{"compound": "GeReS3", "space_group": "#1", "method": "vdW-DF-cx", "E_form [eV per atom]": -0.47}
{"compound": "LaCr4Se8", "space_group": "#166", "method": "DFT (r2SCAN)", "Js [T]": 0.40, "DOS spin polarization at EF [%]": 86}